DFT results

Cs<sub>3</sub>TlNp<sub>3</sub>Se<sub>8</sub> (space group R-3m, No. 166) was studied in r2SCAN+rVV10, where its E above hull equals 39 meV per atom, its cohesive energy of the solid equals 4.22 eV/atom, its calculated density equals 6.17 g cm⁻³ and its energy of formation including the spin-orbit interaction equals -1.457 eV/atom.
Within DFT (r2SCAN), Ca<sub>2</sub>GaTaO<sub>6</sub> (space group C2/m, No. 12) is found to have an E above hull of 15 meV per atom, a cohesive energy of the solid of 6.23 eV/atom, a calculated density of 6.14 g cm⁻³ and an energy of formation including the spin-orbit interaction of -3.031 eV/atom.
Within DFT (r2SCAN), Ca<sub>14</sub>Zn<sub>4</sub>Al<sub>12</sub>O<sub>35</sub> (space group F23, No. 196) is found to have an E above hull of 64 meV per atom, a cohesive energy of the solid of 5.77 eV/atom and a calculated density of 3.46 g cm⁻³.
Zn<sub>2</sub>AlCr<sub>3</sub>Se<sub>8</sub> (space group R-3m, No. 166) was studied in DFT (r2SCAN), where its E above hull equals 6 meV per atom, its cohesive energy of the solid equals 3.55 eV/atom and its calculated density equals 5.35 g cm⁻³.
RbHg<sub>2</sub>TcBr<sub>8</sub> (space group P-1, No. 2) was studied in r2SCAN+rVV10, where its E above hull equals 62 meV per atom, its cohesive energy of the solid equals 2.50 eV/atom, its calculated density equals 5.44 g cm⁻³ and its energy of formation including the spin-orbit interaction equals -0.759 eV/atom.
Within r2SCAN+rVV10, KLi2Bi (space group Pmmn) is found to have an E above hull of 0.0 meV per atom, a cohesive energy of the solid of 2.28 eV/atom, a calculated density of 3.82 g cm⁻³ and an energy of formation including the spin-orbit interaction of -0.583 eV/atom.
NpIClF (space group R3m, No. 160) was studied in r2SCAN+rVV10, where its E above hull equals 0.0 meV per atom, its cohesive energy of the solid equals 4.87 eV/atom, its calculated density equals 6.53 g cm⁻³ and its energy of formation including the spin-orbit interaction equals -2.658 eV/atom.
Y6AgGe2S14 (space group P1) was studied in DFT (r2SCAN), where its E above hull equals 24 meV per atom, its cohesive energy of the solid equals 5.00 eV/atom and its calculated density equals 4.20 g cm⁻³. Measurements on Ag0.5Y3GeS7 (alloy, hexagonal, P63) find a density of 4.24 g/cm³ (calculated from X-ray cell, X-ray diffraction).
RaSi<sub>4</sub>O<sub>9</sub> (space group P-6c2, No. 188) was studied in DFT (r2SCAN), where its E above hull equals 10 meV per atom, its cohesive energy of the solid equals 6.35 eV/atom, its calculated density equals 4.57 g cm⁻³ and its energy of formation including the spin-orbit interaction equals -3.082 eV/atom.
Na<sub>3</sub>SnCl<sub>6</sub> (space group R3, No. 146) was studied in r2SCAN+rVV10, where its E above hull equals 74 meV per atom, its cohesive energy of the solid equals 3.19 eV/atom, its calculated density equals 2.64 g cm⁻³ and its energy of formation including the spin-orbit interaction equals -1.714 eV/atom.
TlAgBeBr4 (space group P2_1/m, No. 11) was studied in r2SCAN+rVV10, where its E above hull equals 20 meV per atom, its cohesive energy of the solid equals 3.07 eV/atom, its calculated density equals 5.63 g cm⁻³ and its energy of formation including the spin-orbit interaction equals -0.854 eV/atom.
RbCdIn<sub>2</sub>Br<sub>5</sub> (space group I4/mcm, No. 140) was studied in r2SCAN+rVV10, where its E above hull equals 31 meV per atom, its cohesive energy of the solid equals 2.76 eV/atom and its calculated density equals 4.81 g cm⁻³.
BaLaAuSe<sub>3</sub> (space group P2<sub>1</sub>/m, No. 11) was studied in r2SCAN+rVV10, where its E above hull equals 53 meV per atom, its cohesive energy of the solid equals 4.83 eV/atom, its calculated density equals 6.65 g cm⁻³ and its energy of formation including the spin-orbit interaction equals -1.762 eV/atom.
Within DFT (r2SCAN), copper(III) oxide (space group R-3c, No. 167) is found to have an E above hull of 66 meV per atom, a cohesive energy of the solid of 3.82 eV/atom and a calculated density of 6.20 g cm⁻³.
Ba<sub>2</sub>EuNbO<sub>6</sub> (space group C2/c, No. 15) was studied in DFT (r2SCAN), where its E above hull equals 0.0 meV per atom, its cohesive energy of the solid equals 6.16 eV/atom and its calculated density equals 6.61 g cm⁻³. Experimentally, Ba2EuNbO6 (Fm-3m) has a density of 6.75 g/cm³.
C4H8N2O3 (space group P21/c) was studied in r2SCAN+rVV10, where its E above hull equals 118 meV per atom, its cohesive energy of the solid equals 4.53 eV/atom and its calculated density equals 1.61 g cm⁻³.
KHgP<sub>3</sub>O<sub>9</sub> (space group P2<sub>1</sub>2<sub>1</sub>2<sub>1</sub>, No. 19) was studied in DFT (r2SCAN), where its E above hull equals 0.0 meV per atom, its cohesive energy of the solid equals 4.76 eV/atom, its calculated density equals 4.03 g cm⁻³ and its energy of formation including the spin-orbit interaction equals -2.107 eV/atom.
Na<sub>2</sub>Li<sub>2</sub>MnO<sub>4</sub> (space group C2/m, No. 12) was studied in r2SCAN+U, where its E above hull equals 40 meV per atom and its calculated density equals 3.15 g cm⁻³.
Within DFT (r2SCAN), TaTeO<sub>5</sub> (space group P1, No. 1) is found to have an E above hull of 64 meV per atom, a cohesive energy of the solid of 5.47 eV/atom, a calculated density of 7.43 g cm⁻³ and an energy of formation including the spin-orbit interaction of -1.972 eV/atom.
Within r2SCAN+U, SrAlPuO<sub>6</sub> (space group P-31c, No. 163) is found to have an E above hull of 128 meV per atom and a calculated density of 5.99 g cm⁻³.
C15H8Cl2Fe2O7 (space group P-1) was studied in r2SCAN+rVV10, where its E above hull equals 381 meV per atom, its cohesive energy of the solid equals 5.23 eV/atom and its calculated density equals 1.96 g cm⁻³.
SrYb(CN2)Cl2 (space group Cm) was studied in DFT (r2SCAN), where its E above hull equals 24 meV per atom, its cohesive energy of the solid equals 5.12 eV/atom, its calculated density equals 4.50 g cm⁻³ and its energy of formation including the spin-orbit interaction equals -1.736 eV/atom.
Li<sub>4</sub>ScIn<sub>3</sub>Si<sub>8</sub>O<sub>24</sub> (space group P2, No. 3) was studied in DFT (r2SCAN), where its E above hull equals 1 meV per atom, its cohesive energy of the solid equals 5.86 eV/atom and its calculated density equals 3.80 g cm⁻³.
CaP<sub>7</sub> (space group P2<sub>1</sub>/c, No. 14) was studied in DFT (r2SCAN), where its E above hull equals 0.0 meV per atom, its cohesive energy of the solid equals 3.62 eV/atom and its calculated density equals 2.59 g cm⁻³.
La<sub>2</sub>YbS<sub>4</sub> (space group I-42d, No. 122) was studied in DFT (r2SCAN), where its E above hull equals 15 meV per atom, its cohesive energy of the solid equals 5.59 eV/atom, its calculated density equals 5.92 g cm⁻³ and its energy of formation including the spin-orbit interaction equals -2.479 eV/atom.
Within DFT (r2SCAN), stringhamite (CaCuSiO<sub>4</sub>·H<sub>2</sub>O) is found to have an E above hull of 3 meV per atom, a cohesive energy of the solid of 5.06 eV/atom and a calculated density of 3.38 g cm⁻³. As measured, CaCuSiO4·H2O (P21/c) has a density of 3.359 g/cm³ (stringhamite, calculated from unit cell, X-ray).
Within DFT (r2SCAN), Cs3HoNb2O8 (space group P-3m1) (remark: 4f levels left out) is found to have an E above hull of 4 meV per atom and a calculated density of 5.09 g cm⁻³.
Sr<sub>8</sub>CaCu<sub>4</sub>Re<sub>3</sub>O<sub>24</sub> (space group Pm-3m, No. 221) was studied in DFT (r2SCAN), where its E above hull equals 63 meV per atom, its cohesive energy of the solid equals 5.33 eV/atom, its calculated density equals 6.33 g cm⁻³ and its energy of formation including the spin-orbit interaction equals -2.252 eV/atom.
Within r2SCAN+U, CeNiF<sub>6</sub> (space group Fm-3m, No. 225) is found to have an E above hull of 50 meV per atom and a calculated density of 3.62 g cm⁻³.
FrAg<sub>5</sub>Cl<sub>6</sub> (space group C2/m, No. 12) was studied in r2SCAN+rVV10, where its E above hull equals 60 meV per atom, its calculated density equals 5.44 g cm⁻³ and its energy of formation including the spin-orbit interaction equals -0.881 eV/atom.
calcium tellurate (space group Pbcn, No. 60) was studied in DFT (r2SCAN), where its E above hull equals 0.0 meV per atom, its cohesive energy of the solid equals 4.58 eV/atom, its calculated density equals 4.63 g cm⁻³ and its energy of formation including the spin-orbit interaction equals -1.952 eV/atom.
Within r2SCAN+rVV10, C<sub>13</sub>H<sub>11</sub>NS<sub>2</sub> (space group P-1, No. 2) is found to have an E above hull of 260 meV per atom, a cohesive energy of the solid of 4.97 eV/atom and a calculated density of 1.48 g cm⁻³.